DFT results

compound, symmetry, case, theory, result
B6As, R-3m, "P at the As position (P_As), at the allowed chemical potentials that minimize its formation energy", r2SCAN with HSE06 band edges, formation energy with Fermi level at valence band top (charge 0) 0.06 eV
In2Te2Se, Cc, "Sn at the In position (Sn_In), at (0.05, 0.26, 0.51) on Wyckoff site 4a, growth optimized to form this defect", r2SCAN+rVV10 with HSE06 band edges, formation energy with Fermi level at valence band top (charge +1) -0.32 eV; formation energy with Fermi level at valence band top (charge -1) 2.12 eV